{"compound": "SrYbSi2P4", "space_group": "C2", "method": "r²SCAN+rVV10", "net magnetic moment [μB per atom]": 0.00}
{"compound": "EuBeGe", "space_group": "P63/mmc", "method": "DFT-r2SCAN", "bulk modulus [GPa]": 64}